Compound  Space group  Theory  Result
Mg5NiPd2In2  #127  DFT-r2SCAN  energy above hull 105 meV/atom; cohesive energy 2.92 eV/atom; states at Fermi level 0.32 per eV per atom; unenhanced Sommerfeld coefficient 7.5 mJ/(mol K²); density 5.53 g/cm³
Fe4CuZn4  #139  DFT-r2SCAN  energy above hull 33 meV/atom; cohesive energy 3.18 eV/atom; states at Fermi level 0.43 per eV per atom; unenhanced Sommerfeld coefficient 9.18 mJ/(mol K²); density 8.07 g/cm³
Y3Ni2Al7  #166  DFT-r2SCAN  energy above hull 17 meV/atom; cohesive energy 4.52 eV/atom; states at Fermi level 0.45 per eV per atom; unenhanced Sommerfeld coefficient 12.7 mJ/(mol K²); density 4.42 g/cm³
Sc2Rh5Te  Pbam  DFT-r2SCAN  energy above hull 0.0 meV/atom; cohesive energy 5.51 eV/atom; states at Fermi level 0.46 per eV per atom; unenhanced Sommerfeld coefficient 8.64 mJ/(mol K²); density 9.75 g/cm³; formation energy with spin-orbit coupling -0.807 eV/atom
La2Pd4Au2Ge  #139  DFT-r2SCAN  energy above hull 108 meV/atom; cohesive energy 4.61 eV/atom; states at Fermi level 0.39 per eV per atom; unenhanced Sommerfeld coefficient 8.28 mJ/(mol K²); density 10.62 g/cm³; formation energy with spin-orbit coupling -0.725 eV/atom
Li2Mg8Ni  #12  DFT-r2SCAN  energy above hull 20 meV/atom; cohesive energy 2.00 eV/atom; states at Fermi level 0.34 per eV per atom; unenhanced Sommerfeld coefficient 8.8 mJ/(mol K²); density 2.06 g/cm³
NaPu2Te3  Immm  r2SCAN+rVV10  energy above hull 0.0 meV/atom; cohesive energy 4.08 eV/atom; states at Fermi level 0.95 per eV per atom; unenhanced Sommerfeld coefficient 13.50 mJ/(mol K²); density 7.62 g/cm³; formation energy with spin-orbit coupling -1.345 eV/atom
MnFeCo2  #44  DFT-r2SCAN  energy above hull 77 meV/atom; cohesive energy 4.48 eV/atom; states at Fermi level 0.39 per eV per atom; unenhanced Sommerfeld coefficient 3.68 mJ/(mol K²); density 8.06 g/cm³
Sc4HfP5  #71  DFT-r2SCAN  energy above hull 5 meV/atom; cohesive energy 5.60 eV/atom; states at Fermi level 0.18 per eV per atom; unenhanced Sommerfeld coefficient 4.2 mJ/(mol K²); density 4.60 g/cm³; formation energy with spin-orbit coupling -1.662 eV/atom
La4AuTe2Se  #10  r2SCAN+rVV10  energy above hull 23 meV/atom; cohesive energy 5.24 eV/atom; states at Fermi level 0.83 per eV per atom; unenhanced Sommerfeld coefficient 15.76 mJ/(mol K²); density 7.16 g/cm³; formation energy with spin-orbit coupling -1.694 eV/atom
ZrPd6Cu5  #65  DFT-r2SCAN  energy above hull 28 meV/atom; cohesive energy 4.48 eV/atom; states at Fermi level 0.34 per eV per atom; unenhanced Sommerfeld coefficient 9.6 mJ/(mol K²); density 10.36 g/cm³
Cu4Au3In  #51  DFT-r2SCAN  energy above hull 44 meV/atom; cohesive energy 3.59 eV/atom; states at Fermi level 0.28 per eV per atom; unenhanced Sommerfeld coefficient 5.28 mJ/(mol K²); density 13.34 g/cm³; formation energy with spin-orbit coupling -0.070 eV/atom